BaIn₂Se₄ in Fddd, Se-on-In antisite defect (SeIn), site 32h at 0.09 0.3 0.25 by hybrid DFT (HSE06) (remark: further charges may be stable) → (3+/2+) charge transition level above the VBM 0.27 eV, (3+/2+) charge transition level below the CBM 2.40 eV, (2+/+) charge transition level above the VBM 0.43 eV, (2+/+) charge transition level below the CBM 2.24 eV, (+/0) charge transition level above the VBM 1.12 eV, (+/0) charge transition level below the CBM 1.55 eV
Sc₃As₂Te in P3̄m1 by r2SCAN+rVV10 → E_f -1.57 eV atom⁻¹
Sc3Ni11Ge4 in P63/mmc by DFT (r2SCAN) → bulk modulus B0 163 GPa
BaPtBi in P6̄m2 by OFR2 → electronic DOS in a window of about ±0.4 eV centered on the Fermi energy 0.668 states/eV per atom